Computed values

Within G0W0 from r2SCAN, Na4(BH4)3Br in P-42m, No. 111 is found to have a calculated E_g^G₀W₀ of 9.26 eV.

Within G0W0 from r2SCAN, K3SrTeBr3 in P4/mmm, No. 123 is found to have a calculated E_g^G₀W₀ of 4.32 eV.

Within G0W0 from r2SCAN, scandium zirconate in P-1, No. 2 is found to have a calculated E_g^G₀W₀ of 6.43 eV.